Simulation summary

[r²SCAN+rVV10] amorphous Ge32As12Se28Te28 (remark: a learned potential made the glass; its conductivities tend to be high): Cahill-Pohl minimum thermal conductivity at room temperature = 0.27 W/(m·K), high-temperature amorphous limit of thermal conductivity (Cahill–Pohl) = 0.28 W/(m·K), longitudinal sound velocity = 2.33 km/s, shear-wave velocity VS = 1.27 km/s
[r²SCAN+rVV10] non-crystalline Si25.8Al13.3O39.6N21.3 (remark: a learned potential made the glass): Cahill-Pohl minimum thermal conductivity at room temperature = 1.4 W/(m·K), high-temperature amorphous limit of thermal conductivity (Cahill–Pohl) = 1.8 W/(m·K), longitudinal sound velocity = 8.03 km/s, shear-wave velocity VS = 4.57 km/s
[r²SCAN+rVV10] non-crystalline Ta13.5Hf12.5Al6.1O67.9 (remark: a learned potential made the glass): Cahill-Pohl minimum thermal conductivity at room temperature = 0.87 W/(m·K), high-temperature amorphous limit of thermal conductivity (Cahill–Pohl) = 0.95 W/(m·K), longitudinal sound velocity = 4.54 km/s, shear-wave velocity VS = 2.41 km/s
[r²SCAN+rVV10] non-crystalline Hf16.5Y10.3Al9.9O63.3 (remark: a learned potential made the glass): Cahill-Pohl minimum thermal conductivity at room temperature = 0.99 W/(m·K), high-temperature amorphous limit of thermal conductivity (Cahill–Pohl) = 1.1 W/(m·K), longitudinal sound velocity = 5.25 km/s, shear-wave velocity VS = 2.81 km/s
[r²SCAN+rVV10] non-crystalline SiBC:H (64 at.% Si, 18 at.% B, 5 at.% C and 13 at.% H, mass density 2.414 g cm⁻³) (remark: a learned potential made the glass): Cahill-Pohl minimum thermal conductivity at room temperature = 1.3 W/(m·K), high-temperature amorphous limit of thermal conductivity (Cahill–Pohl) = 1.6 W/(m·K), longitudinal sound velocity = 8.14 km/s, shear-wave velocity VS = 4.51 km/s
[r²SCAN+rVV10] non-crystalline PTeSe8 (remark: a learned potential made the glass; its conductivities tend to be high): Cahill-Pohl minimum thermal conductivity at room temperature = 0.24 W/(m·K), high-temperature amorphous limit of thermal conductivity (Cahill–Pohl) = 0.25 W/(m·K), longitudinal sound velocity = 2.12 km/s, shear-wave velocity VS = 1.12 km/s
[r²SCAN+rVV10] non-crystalline Zr10.8Ti9.8Al9.1Hf5.2O65.2 (remark: a learned potential made the glass): Cahill-Pohl minimum thermal conductivity at room temperature = 1.1 W/(m·K), high-temperature amorphous limit of thermal conductivity (Cahill–Pohl) = 1.4 W/(m·K), longitudinal sound velocity = 6.17 km/s, shear-wave velocity VS = 3.20 km/s
[r²SCAN+rVV10] non-crystalline gallium-tellurium-selenium (14 at.% Ga, 22 at.% Te and 64 at.% Se) (remark: a learned potential made the glass; its conductivities tend to be high): Cahill-Pohl minimum thermal conductivity at room temperature = 0.27 W/(m·K), high-temperature amorphous limit of thermal conductivity (Cahill–Pohl) = 0.28 W/(m·K), longitudinal sound velocity = 2.33 km/s, shear-wave velocity VS = 1.27 km/s
[r²SCAN+rVV10] a-HfO2-Al2O3-Ta2O5 (15.1 mol% Al2O3 and 10.7 mol% Ta2O5, balance HfO2) (remark: a learned potential made the glass): Cahill-Pohl minimum thermal conductivity at room temperature = 0.97 W/(m·K), high-temperature amorphous limit of thermal conductivity (Cahill–Pohl) = 1.1 W/(m·K), longitudinal sound velocity = 5.03 km/s, shear-wave velocity VS = 2.62 km/s
[r²SCAN+rVV10] non-crystalline Ti21.9Zr6.5Ta4.2O67.4 (remark: a learned potential made the glass): Cahill-Pohl minimum thermal conductivity at room temperature = 1.1 W/(m·K), high-temperature amorphous limit of thermal conductivity (Cahill–Pohl) = 1.3 W/(m·K), longitudinal sound velocity = 5.87 km/s, shear-wave velocity VS = 3.13 km/s
[r²SCAN+rVV10] non-crystalline Al23Mg13.1Y9O42.2N12.6 (remark: a learned potential made the glass): Cahill-Pohl minimum thermal conductivity at room temperature = 1.2 W/(m·K), high-temperature amorphous limit of thermal conductivity (Cahill–Pohl) = 1.5 W/(m·K), longitudinal sound velocity = 7.11 km/s, shear-wave velocity VS = 3.84 km/s
[r²SCAN+rVV10] non-crystalline Si24.7P7.4O67.9 (remark: a learned potential made the glass): Cahill-Pohl minimum thermal conductivity at room temperature = 1.0 W/(m·K), high-temperature amorphous limit of thermal conductivity (Cahill–Pohl) = 1.2 W/(m·K), longitudinal sound velocity = 5.44 km/s, shear-wave velocity VS = 3.35 km/s